## WCrCl6 (Pmma, No. 51)
r²SCAN+U+rVV10 results
cell volume V: 389.3 Å³
number of atoms in the cell: 16

## Cd2ZnS2Se (Imm2)
r2SCAN meta-GGA results
cell volume V (12 atoms): 293.1 Å³
volume per atom: 24.43 Å³

## GaMn (P213, No. 198)
r2SCAN meta-GGA results
cell volume V (8 atoms): 115.9 Å³
volume per atom: 14.49 Å³

## Re2MoWB2 (Fmm2, No. 42)
r2SCAN meta-GGA results
cell volume V: 283.4 Å³
number of formula units Z: 4

## Pd3RhSi8 (Pm-3m, No. 221)
r2SCAN meta-GGA results
cell volume V (12 atoms): 186.7 Å³
volume per atom: 15.56 Å³

## AlInPAs (Pmm2, No. 25)
r2SCAN meta-GGA results
cell volume V: 96.59 Å³
number of formula units Z: 1

## ZnIr2Sc2 (Immm, No. 71)
PET-OMat-S (machine-learned potential) results
cell volume V: 178.4 Å³
number of atoms in the cell: 10

## MgCaO6 (C2, No. 5)
HSE06 hybrid DFT results
cell volume V (16 atoms): 171.9 Å³

## hafnium oxide (Pbca, No. 61)
GGA-PBEsol results
cell volume V (24 atoms): 311.1 Å³

## Cr2Pd9Au (P4/mmm)
r2SCAN meta-GGA results
cell volume V: 180.0 Å³
number of formula units Z: 1

## orthorhombic zinc silicon nitride
MACE-MPA-0 (machine-learned potential) results
cell volume V: 170.1 Å³
number of formula units Z: 4
volume per atom: 10.63 Å³

## HgLi2SiS2Se2 (C2, No. 5)
r2SCAN meta-GGA results
cell volume V: 355.6 Å³
number of atoms in the cell: 16

## WMn3O6 (R3, No. 146)
PET-OMat-S (machine-learned potential) results
cell volume V (hexagonal axes, 30 atoms): 363.0 Å³
volume per atom: 12.10 Å³

## AlPt2Ti3 (P4/mmm, No. 123)
HSEsol results
cell volume V (Z = 1): 90.45 Å³
volume per atom: 15.08 Å³

## Zn5Ca (P6/mmm, No. 191)
PBE+D3(BJ) results
cell volume V: 100.1 Å³
number of atoms in the cell: 6

## MnZnTe2 (P-3m1)
PET-OMat-S (machine-learned potential) results
remark: not the ground state
cell volume V (4 atoms): 97.44 Å³

## Sn2ZnMgSb4 (I-4, No. 82)
r²SCAN+rVV10 results
cell volume V (48 atoms): 1567 Å³

## Mg3Co2In7 (C2/c)
r2SCAN meta-GGA results
cell volume V: 1021 Å³
number of atoms in the cell: 48

## AlGa5P6 (P3m1, No. 156)
GGA-PBEsol results
cell volume V: 241.7 Å³
number of atoms in the cell: 12
volume per atom: 20.14 Å³

## 1T-germanium diiodide
r²SCANh results
cell volume V: 112.8 Å³
number of formula units Z: 1

## PbZrSr2O6 (P4/mmm, No. 123)
GGA-PBE results
cell volume V (10 atoms): 150.8 Å³

## Ta7Rh24Pt9 (P-6m2)
r2SCAN meta-GGA results
cell volume V (Z = 1): 583.6 Å³
volume per atom: 14.59 Å³

## Rb3KS2 (P-4m2)
BLYP results
cell volume V: 245.0 Å³
number of formula units Z: 1

## TlAg15Mg8Ge8Se32 (P2)
HSEsol results
cell volume V: 1625 Å³
number of atoms in the cell: 64

## AlBa2SiP (P21/m, No. 11)
DFT-LDA results
cell volume V: 301.9 Å³
number of atoms in the cell: 10

## SnNi4Ge3 (P21/m, No. 11)
r2SCAN meta-GGA results
cell volume V: 227.8 Å³
number of formula units Z: 2
volume per atom: 14.24 Å³

## WSi3O8 (C2)
GGA-PBEsol results
cell volume V (Z = 2): 391.1 Å³
volume per atom: 16.30 Å³

## Zn2MgTe3 (C2221, No. 20)
r2SCAN meta-GGA results
cell volume V: 726.4 Å³
number of atoms in the cell: 24

## BiZn2 (P63/mmc, No. 194)
GGA-PBEsol results
cell volume V (6 atoms): 125.6 Å³

## rock-salt lanthanum phosphide
PET-OMat-S (machine-learned potential) results
cell volume V: 221.7 Å³
number of atoms in the cell: 8

## NbNa2I6 (R-3, No. 148)
r²SCAN+rVV10 results
cell volume V (hexagonal axes, 27 atoms): 985.8 Å³

## AgKTe (P63/mmc, No. 194)
r²SCAN+rVV10 results
cell volume V: 184.1 Å³
number of formula units Z: 2
volume per atom: 30.68 Å³